DFT results

bismuth iodate sulfate (Bi(IO3)(SO4)) (P21/c) by a learned potential, harmonic, on a structure that the potential relaxed and DFT didn't → upper-to-lower edge frequency ratio of the lowest phonon band gap (machine-learning potential, 1 if no gap) 1.11, MLIP zero-point energy E_ZPE 79.7 meV per atom, vibrational contribution to the entropy at T = 298 K (ML potential) 214 J/(mol K)
SrAl3 (Pmmn) by r2SCAN meta-GGA → convex hull distance ΔE_hull 68 meV per atom, cohesive energy (E_coh) 3.35 eV atom⁻¹, DOS at E_F 0.34 per eV per atom, band value of the electronic specific heat coefficient 3.24 mJ/(mol K²), density 3.00 g/cm³